Simulation summary

crystal; space group; theory; conventional cell volume (24 atoms) [Å³]
IrTaO4; I41md; HSE06; 270.7